Calculated properties

LDA gives CoPt3 [C2/m] (spins up-up-down) a computed bandgap of 0.00 eV.

r2SCAN+rVV10 gives AgClF₂ [P1̄, #2] a hole mass mh at 10 degrees from [110] of 4.8 m_0 and a hole mass mh at 15 degrees from [11̄1̄] of 12 m_0.

HSE06 + spin-orbit coupling gives CaB₆ (calcium boride) [Pm3̄m, #221] an undoped thermopower S at 300 K with relaxation time inversely proportional to the DOS of -231 μV K⁻¹, an undoped thermopower S at 600 K with relaxation time inversely proportional to the DOS of -152 μV K⁻¹ and an undoped thermopower S at 900 K with relaxation time inversely proportional to the DOS of -130 μV K⁻¹.

r2SCAN + spin-orbit coupling gives hole-type charge carriers in Cu₂BaO₄ [I4₁/a, #88] (remark: The undoped crystal's own electrons and holes change the coefficient by 10 μV/K or more up to 10¹⁸ per cm³ at 600 K and up to 10²⁰ at 900 K, and the second set's often at heavier doping and lower temperature too. Those values hang on the gap, and on giving electrons and holes the same relaxation time. r2SCAN usually makes a gap too narrow. HSE06 gives these bands a gap of 2.22 eV; The holes are so heavy that they may hop rather than move in bands, which the calculation assumes) a peak relaxation-time-normalized power factor at 300 K of 21 ×10¹⁰ W/(m K² s), a peak relaxation-time-normalized power factor at 600 K of 25 ×10¹⁰ W/(m K² s) and a peak relaxation-time-normalized power factor at 900 K of 26 ×10¹⁰ W/(m K² s).